DFT results

When Am4 Fe1 O1 S6 (P63mc) is calculated with r²SCAN, the calculated VBM-to-CBM gap of the insulating spin channel is 3.54 eV.